First-principles data

We ran r2SCAN+D3(BJ) on V4C2As3P [Pm] and found that its unit cell volume (10 atoms) is 142.7 Å³.
When Cr2CoN3 [P3m1, trigonal] is calculated with r2SCAN, the cell volume V is 51.00 Å³, the number of formula units Z is 1 and the volume per atom is 8.500 Å³.
We ran vdW-DF-cx on As5P3 [P3m1, trigonal] (remark: doubtful: it relaxed to a cell whose proportions differ from the given one's by over 8%) and found that its unit cell volume is 179.2 Å³ and its number of atoms in the cell is 8.
When SnSi5 [P3m1, trigonal] is calculated with GFN1-xTB (tight binding), the volume of the unit cell (6 atoms) is 140.5 Å³.
When Ta3C2 [P-3m1] is calculated with r2SCAN, the volume of the unit cell is 64.01 Å³, the number of formula units Z is 1 and the volume per atom is 12.80 Å³.
We ran r2SCANh on MgCsH3 [P6_3/mmc, hexagonal] and found that its volume of the unit cell is 183.8 Å³ and its number of atoms in the cell is 10.
When Os4LaSb12 [Im-3, cubic] is calculated with r2SCAN, the cell volume V (34 atoms) is 821.8 Å³.
We ran r2SCAN+U on Mo2WCuCsO10 [P2_1/m, monoclinic] and found that its unit cell volume is 444.0 Å³ and its number of atoms in the cell is 30.
When ZrHfSi2O8 [P1, triclinic] is calculated with MACE-MPA-0 (machine-learned potential), the unit cell volume (12 atoms) is 269.9 Å³.
When Ga2AgW [P4/mmm, tetragonal] is calculated with r2SCAN, the cell volume V is 62.49 Å³, the number of formula units Z is 1 and the volume per atom is 15.62 Å³.
When Os2PaYGe4 [Immm, orthorhombic] is calculated with r2SCAN, the unit-cell volume is 604.2 Å³ and the number of formula units Z is 4.
We ran PBE on TiO2 [P3121] and found that its unit cell volume is 181.4 Å³, its number of formula units Z is 3 and its volume per atom is 20.16 Å³.
When BiPb3O6 [R-3, rhombohedral] is calculated with PBEsol, the volume of the unit cell (hexagonal axes) is 475.5 Å³ and the number of atoms in the cell is 30.
We ran LDA on Y4P2S3 [P-6m2, hexagonal] and found that its volume of the unit cell is 209.8 Å³ and its number of formula units Z is 1.
When SrIn2P2 [P63/mmc] is calculated with r2SCAN, the conventional cell volume is 263.8 Å³ and the number of formula units Z is 2.
When SnCu2CaSe4 [I-4, tetragonal] is calculated with MACE-MPA-0 (machine-learned potential), the unit cell volume is 424.8 Å³, the number of formula units Z is 2 and the volume per atom is 26.55 Å³.
When Pt9Co4Fe2Cr [P4/mmm, tetragonal] is calculated with r2SCAN, the volume of the conventional unit cell is 221.9 Å³ and the number of atoms in the cell is 16.
We ran r2SCAN on Ti7Al2O15 [C2/m, monoclinic] and found that its cell volume is 500.6 Å³, its number of formula units Z is 2 and its volume per atom is 10.43 Å³.
When Ga2TeSe [R3m, rhombohedral] is calculated with PET-MAD-S 1.6+D3(BJ) (machine-learned potential), the unit-cell volume (hexagonal axes) is 326.8 Å³ and the number of atoms in the cell is 12.
When BaZrN2 [P4/nmm] is calculated with B3LYP, the unit-cell volume is 149.8 Å³, the number of atoms in the cell is 8 and the volume per atom is 18.72 Å³.
When wurtzite InN [P6_3mc, hexagonal] is calculated with PBE+SOC, the unit-cell volume is 64.34 Å³ and the number of atoms in the cell is 4.
When Zn2CdAg [Pmn2_1, orthorhombic] is calculated with r2SCAN, the unit cell volume (8 atoms) is 132.6 Å³.
When PdCaSr2Ba [P4/mmm, tetragonal] is calculated with PBEsol, the unit cell volume is 208.0 Å³, the number of formula units Z is 1 and the volume per atom is 41.61 Å³.
When Ni2TiCa [P4/mmm, tetragonal] is calculated with MACE-MPA-0 (machine-learned potential), the cell volume is 67.26 Å³ and the number of atoms in the cell is 4.